{"formula": "LiVFeSi (lithium vanadium iron silicide)", "sg": "F4̄3m", "xc": "r2SCAN", "energy above the convex hull [meV atom⁻¹]": 47, "cohesive energy [eV per atom]": 4.22, "ρ_calc [g cm⁻³]": 5.41}
{"formula": "Al₂Te₃ (aluminum telluride)", "sg": "Cc", "xc": "r2SCAN+rVV10", "energy above the convex hull [meV atom⁻¹]": 0.0, "cohesive energy [eV per atom]": 3.53, "ρ_calc [g cm⁻³]": 4.57, "formation energy E_f calculated with spin–orbit coupling (SOC) [eV per atom]": -0.516, "experiment": "Al2Te3 (defect wurtzite): density 4.5 g/cm³; Al2Te3 (phase not stated): cohesive energy 3.36 eV per atom (heats of formation), formation enthalpy -78 kcal/mol, or -0.676 eV/atom (298 K, combustion microbomb calorimetry)"}
{"formula": "SmB3O6", "sg": "C2/c", "xc": "r2SCAN", "remark": "4f levels left out", "energy above the convex hull [meV atom⁻¹]": 17, "ρ_calc [g cm⁻³]": 4.68}
{"formula": "Na₄CdUO₆ (sodium cadmium uranium oxide)", "sg": "C2/m", "xc": "r2SCAN", "energy above the convex hull [meV atom⁻¹]": 16, "cohesive energy [eV per atom]": 4.62, "ρ_calc [g cm⁻³]": 5.79, "formation energy E_f calculated with spin–orbit coupling (SOC) [eV per atom]": -2.322}
{"formula": "InAsO₄", "sg": "Cmcm", "xc": "r2SCAN", "energy above the convex hull [meV atom⁻¹]": 0.0, "cohesive energy [eV per atom]": 4.37, "ρ_calc [g cm⁻³]": 5.36}
{"formula": "CuCr₂O₆ (copper chromium oxide)", "sg": "P1̄", "xc": "r2SCAN", "energy above the convex hull [meV atom⁻¹]": 72, "cohesive energy [eV per atom]": 4.72, "ρ_calc [g cm⁻³]": 4.00}
{"formula": "RaLa₂FeS₅ (radium lanthanum iron sulfide)", "sg": "I4/mcm", "xc": "r2SCAN", "energy above the convex hull [meV atom⁻¹]": 0.0, "cohesive energy [eV per atom]": 5.27, "ρ_calc [g cm⁻³]": 5.40, "formation energy E_f calculated with spin–orbit coupling (SOC) [eV per atom]": -2.069}
{"formula": "KCu₂NbSe₄ (potassium copper niobium selenide)", "sg": "Ama2", "xc": "r2SCAN+rVV10", "energy above the convex hull [meV atom⁻¹]": 0.0, "cohesive energy [eV per atom]": 4.18, "ρ_calc [g cm⁻³]": 4.72}